GFN1-xTB (tight binding) run on hexagonal SiC (space group P6₃/mmc) finished: cell volume V (Z = 2) = 61.91 Å³, volume per atom = 15.48 Å³
r2SCAN run on h-ScN (space group P63/mmc) finished: cell volume V = 53.57 Å³, number of atoms in the cell = 4
BEEF-vdW run on tetragonal Al₅CoNbTi (space group P4/mmm) finished: unit-cell volume = 121.8 Å³, number of formula units Z = 1
r2SCAN run on orthorhombic Mo₃Ta (space group Cmcm) finished: unit cell volume (16 atoms) = 258.1 Å³